When rhombohedral MgSnAs$_{2}$ (space group R3m, no. 160) is calculated with DFT (PBE), the conventional cell volume (hexagonal axes, 12 atoms) is 343.9 Å³.
When trigonal In$_{3}$AlAs$_{2}$Sb$_{2}$ (space group P3m1, no. 156) is calculated with DFT (PBEsol), the conventional cell volume (8 atoms) is 239.1 Å³ and the volume per atom is 29.89 Å³.
We ran rev-vdW-DF2 on trigonal MoSeTe (space group P-3m1, no. 164) and found that its volume of the conventional unit cell is 138.2 Å³ and its number of atoms in the cell is 6.
We ran DFT (r2SCAN) on A15 Nb3Pt (space group Pm-3n) and found that its unit-cell volume (8 atoms) is 138.3 Å³.